Computed values

With r2SCAN+rVV10, we obtain for TiNbTe4 in No. 12 a unit cell volume (12 atoms) of 327.0 Å³.
Calculations on aluminium antimonide with GGA-PBE yield a conventional cell volume (Z = 4) of 242.1 Å³.
Calculations on Rh2PtAl4 in No. 166 with PET-OMat-S (machine-learned potential) yield a cell volume V (hexagonal axes) of 317.2 Å³ and a number of formula units Z of 3.
With r2SCAN meta-GGA, we obtain for Sc4In2O9 in No. 165 a unit cell volume (Z = 2) of 361.2 Å³ and a volume per atom of 12.04 Å³.